Simulation summary

Q: What does HSE give for a neutral hydrogen vacancy (V_H) in Li₄PH [C2/c] (24-atom supercell)?
A: The calculated largest gap near EF is 0.515 eV, the calculated energy separation between the highest filled and lowest empty states is 0.515 eV, the total spin magnetic moment of the cell is 0.999 Bohr magnetons and the largest single-site spin moment (m_max) is 0.037 Bohr magnetons.